First-principles data

compound; symmetry; case; method; remark; 300 K emission peak width (FWHM) for capture of a VBM hole by the -1 charge state [eV]
AgCd2GaS4; #121; point defect Ni_Ga; r2SCAN with HSE06 band edges; further charges may be stable; 0.28